{"formula": "double perovskite Cs2AgInF6", "sg": "Fm-3m, cubic", "xc": "r²SCAN", "volume of the conventional unit cell [Å³]": 742.7, "number of atoms in the cell": 40}
{"formula": "InBP2", "sg": "P3m1, trigonal", "xc": "PBEsol", "volume of the unit cell (4 atoms) [Å³]": 70.84}
{"formula": "KTlSr2Br6", "sg": "R3, rhombohedral", "xc": "r²SCAN", "volume of the conventional unit cell (hexagonal axes, 30 atoms) [Å³]": 1170, "volume per atom [Å³]": 39.01}
{"formula": "CsCN5O2", "sg": "Cc", "xc": "PBEsol", "conventional cell volume [Å³]": 604.2, "number of atoms in the cell": 36}
{"formula": "Ba3Ni2O5", "sg": "P4/mmm, tetragonal", "xc": "r2SCAN+U", "conventional cell volume [Å³]": 187.5, "number of formula units Z": 1}
{"formula": "Bi23AlGe2O40", "sg": "P1, triclinic", "xc": "r2SCANh", "unit cell volume (66 atoms) [Å³]": 1056, "volume per atom [Å³]": 16.00}
{"formula": "NiMoAs2", "sg": "P63/mmc, hexagonal", "xc": "optPBE-vdW", "volume of the unit cell (8 atoms) [Å³]": 126.3}
{"formula": "NaYBe13Se15", "sg": "P-6c2, hexagonal", "xc": "HSE06", "unit cell volume (Z = 2) [Å³]": 1053, "volume per atom [Å³]": 17.55}
{"formula": "Cr6NiPt", "sg": "Pm-3", "xc": "r2SCAN+rVV10", "unit-cell volume (Z = 1) [Å³]": 94.14}
{"formula": "YNi4Ga", "sg": "Cmmm, orthorhombic", "xc": "HSE06", "conventional cell volume (Z = 2) [Å³]": 166.3, "volume per atom [Å³]": 13.86}
{"formula": "Ga3AlAs4", "sg": "Amm2, orthorhombic", "xc": "MACE-MPA-0 (machine-learned potential)", "unit cell volume (16 atoms) [Å³]": 377.4, "volume per atom [Å³]": 23.58}
{"formula": "La2NbO4", "sg": "Cm, monoclinic", "xc": "r²SCAN", "volume of the conventional unit cell [Å³]": 2402, "number of atoms in the cell": 154}
{"formula": "Zr2Al2C3", "sg": "R-3m, rhombohedral", "xc": "r²SCAN", "conventional cell volume (hexagonal axes) [Å³]": 256.4, "number of formula units Z": 3}
{"formula": "FeTe (iron(II) telluride)", "sg": "Cmme, orthorhombic", "xc": "r2SCAN+rVV10", "unit cell volume (8 atoms) [Å³]": 201.1, "volume per atom [Å³]": 25.14}
{"formula": "Rb6RaI8", "sg": "Fm-3m, cubic", "xc": "r2SCAN+rVV10", "cell volume V [Å³]": 3128, "number of formula units Z": 4}
{"formula": "Ba2RuInO6", "sg": "Fm-3m, cubic", "xc": "HSE06", "remark": "not the ground state", "conventional cell volume [Å³]": 548.8, "number of atoms in the cell": 40}